DFT results

r²SCAN predicts that Li3TeS3Br (#160) has a density of states effective mass for electrons of 0.76 m_0, an effective density of states at the conduction band edge at 300 K of 1.7e+19 cm⁻³, an E_CB2 − E_CB1 of 0.57 eV, a valence-band hole effective mass of 1.2 m_0, a valence-band density-of-states effective mass of 3.6 m_0 and a VB effective density of states at 300 K of 1.7e+20 cm⁻³.
HSE06 + spin-orbit coupling gives CuPt-ordered Ga0.5Al0.5As (#160) a Seebeck coefficient S (undoped, DOS scattering, 900 K) of -881 μV/K.
r²SCAN predicts that Y5Rh19P12 (P-62m) has a worst-axis ρ_0λ of 89.5 ×10⁻¹⁶ Ω m².
r2SCAN+rVV10 predicts that Fm-3m Au(100) on I4/mcm KN3(001) has a minimum distance across the interface d_min of 2.50 Å and a dipole-induced potential shift at the interface of 0.648 eV.
GGA-PBEsol predicts that Ga2ZnPd2Y(10-10) surface (#164) (11.0 Å thick layer) has a work function φ of 4.5 eV.
r²SCAN gives Heusler GaHfNi2 a superconducting energy gap of 0.77 meV, a superconducting gap spread of 46 %, a London magnetic penetration depth of 62 nm, a SC coherence length (ξ) of 55 nm, a γ (with electron-phonon mass enhancement) of 12 mJ/(K² mol of formula units) and a total DOS at the Fermi level (both spins) of 0.68 per eV per atom.
r²SCAN gives V2Sr3O8 (#166) (-3.6% biaxial (0001) strain at constant perpendicular cell length) a nearest-neighbor distance averaged over all atoms of 1.868 Å, a min. V–1NN distance of 1.694 Å and a distance from V to its farthest first-shell neighbor of 1.695 Å.
r2SCAN with HSE06 band edges predicts that the Mo5Si3/AlSb (110) interface (remark: this method failed its lab check) has a barrier height Φ_Bn of 0.94 eV and a barrier height Φ_Bp of 0.63 eV.